Calculated properties

crystal	symmetry	method	result
Ga4N3P	Cm	r²SCAN	conventional cell volume (16 atoms) 214.8 Å³
Ni8CoSn4Te8	P63/mmc	r²SCAN	unit-cell volume (42 atoms) 846.3 Å³; volume per atom 20.15 Å³
Mg3Te2Se	Cc	r2SCANh	unit cell volume (Z = 4) 743.5 Å³
SnNbHf2S8	P2/m	BEEF-vdW	unit cell volume 286.3 Å³; number of atoms in the cell 12; volume per atom 23.86 Å³
ordered W0.5Mo0.5Te2	P-6m2	LDA	unit cell volume (6 atoms) 145.0 Å³; volume per atom 24.16 Å³
HgAlSeI	P3m1	r²SCAN	volume of the unit cell 131.1 Å³; number of atoms in the cell 4
C16H12Cl2CoN8	P-1	r2SCAN+rVV10	cell volume V (39 atoms) 429.0 Å³
AlGa3Br6	Cmc2_1	r2SCAN+rVV10	unit cell volume 1277 Å³; number of formula units Z 4
InBiLaS4Cl	Cm	WC	cell volume V 371.7 Å³; number of formula units Z 2; volume per atom 23.23 Å³
LuB4	P4/mbm	r²SCAN	volume of the unit cell 195.0 Å³; number of formula units Z 4
Ge3Si	P6_3mc	GGA-PBE	cell volume V 182.5 Å³; number of formula units Z 2
Sc4GaN5	I4/m	GGA-PBEsol	conventional cell volume 217.2 Å³; number of formula units Z 2
NiCoFe2	P4/mmm	PET-OMat-S (machine-learned potential)	unit cell volume 45.79 Å³; number of formula units Z 1
η-Sn4Au	Ccce	HSE	cell volume 506.0 Å³; number of formula units Z 4
NiSr2F6	P-3m1	HSE	conventional cell volume 115.4 Å³; number of formula units Z 1; volume per atom 12.83 Å³
MoUB4	Pbam	r²SCAN	unit cell volume 253.4 Å³; number of atoms in the cell 24; volume per atom 10.56 Å³
VTa3	Cmcm	r²SCAN	unit cell volume 271.1 Å³; number of formula units Z 4
zinc-blende InSb	F-43m	vdW-DF2	cell volume (Z = 4) 326.0 Å³
HT-clinoenstatite magnesium metasilicate	-	SevenNet-l3i5+D3(BJ) (machine-learned potential)	cell volume (Z = 8) 433.7 Å³; volume per atom 10.84 Å³
LiH2N	P42/ncm	optB88-vdW	volume of the conventional unit cell (Z = 4) 116.0 Å³; volume per atom 7.253 Å³
InAu14Cr	Amm2	r²SCAN	volume of the conventional unit cell (Z = 2) 565.1 Å³
W3MoO12	Amm2	PET-MAD-S 1.6 (machine-learned potential)	conventional cell volume 447.9 Å³; number of formula units Z 2
Pt2Si3	P6_3/mmc	rMS-RPBEl	cell volume (10 atoms) 158.6 Å³; volume per atom 15.86 Å³
RuAg	Cmmm	GGA-PBEsol	volume of the conventional unit cell 60.44 Å³; number of atoms in the cell 4